ZrSnTi2Te8 in C2/m | HSE06+D3(BJ) | conventional cell volume 654.6 Å³ | number of formula units Z 2
MoWNbSe6 in P3m1 | GFN1-xTB (tight binding) (remark: doubtful: it relaxed to a cell whose proportions differ from the given one's by over 8%) | conventional cell volume (Z = 1) 167.3 Å³
AgNiZn2 in P4/mmm | DFT (PBEsol) | conventional cell volume 53.22 Å³ | number of atoms in the cell 4
Zn2Tl3KB4O10 in P-1 | DFT (r2SCAN) | conventional cell volume 611.2 Å³ | number of atoms in the cell 40 | volume per atom 15.28 Å³
Pt7Ge2Si2 in P3m1 | DFT (r2SCAN) | conventional cell volume 179.8 Å³ | number of formula units Z 1 | volume per atom 16.35 Å³
Al3Ga3N4P2 in Cm | DFT (PBEsol) | conventional cell volume 322.9 Å³ | number of formula units Z 2
NbTiN2 in P-6m2 | DFT (PBEsol) | conventional cell volume (Z = 1) 40.39 Å³
RbCsGeOSeS in C2/m | r2SCAN+rVV10 | conventional cell volume (24 atoms) 737.5 Å³
SnIn2Rh2 in P-3m1 | vdW-DF3-opt1 | conventional cell volume 94.84 Å³ | number of formula units Z 1 | volume per atom 18.97 Å³
Lu2PbSrO6 in R3 | DFT (r2SCAN) | conventional cell volume (hexagonal axes, 30 atoms) 438.3 Å³
In8Rh4Ni2SrBa in P2/m | DFT (r2SCAN) | conventional cell volume (16 atoms) 348.2 Å³
AgAl in R-3m | EAM (force field) (remark: doubtful: it relaxed to a cell whose proportions differ from the given one's by over 8%) | conventional cell volume (hexagonal axes, 6 atoms) 99.87 Å³